With r²SCAN, we obtain for PdLaSbO6 (P312, No. 149) a ratio of bulk modulus to shear modulus of 2.68, a speed of sound (longitudinal) of 5.96 km s⁻¹, a shear wave velocity of 2.98 km s⁻¹, a mean acoustic wave velocity of 3.34 km s⁻¹, a Debye characteristic temperature of 415 K and a minimal lattice thermal conductivity (k_min) of 1.2 W m-1 K-1.

Calculations on CuSrN (Pnma, No. 62) with r²SCAN yield a ratio of bulk modulus to shear modulus of 2.01, a speed of sound (longitudinal) of 4.89 km s⁻¹, a shear wave velocity of 2.67 km s⁻¹, a mean acoustic wave velocity of 2.98 km s⁻¹, a Debye characteristic temperature of 340 K and a minimal lattice thermal conductivity (k_min) of 0.84 W m-1 K-1.

With r²SCAN+U, we obtain for W2Y5O12 (C2/m, No. 12) a ratio of bulk modulus to shear modulus of 2.19, a speed of sound (longitudinal) of 6.48 km s⁻¹, a shear wave velocity of 3.45 km s⁻¹, a mean acoustic wave velocity of 3.86 km s⁻¹, a Debye characteristic temperature of 485 K and a minimal lattice thermal conductivity (k_min) of 1.3 W m-1 K-1.

Calculations on FeVB4 (P6/mmm, No. 191) with r²SCAN (remark: metallic, and in good metals electrons carry most of the heat) yield a ratio of bulk modulus to shear modulus of 1.40, a speed of sound (longitudinal) of 9.11 km s⁻¹, a shear wave velocity of 5.51 km s⁻¹, a mean acoustic wave velocity of 6.09 km s⁻¹, a Debye characteristic temperature of 919 K and a minimal lattice thermal conductivity (k_min) of 2.9 W m-1 K-1.